Computed values

formula	space group	case	functional	result
monoclinic Cs5BiMo4O16	#15	electron trapped by its own lattice distortion	DFT-r2SCAN	trapping energy 0.87 eV; level below conduction band 2.62 eV; distortion energy 1.75 eV
cubic Na2PtH6	#225	hole trapped by its own lattice distortion	DFT-r2SCAN	trapping energy 1.07 eV; level above valence band 2.80 eV; distortion energy 1.73 eV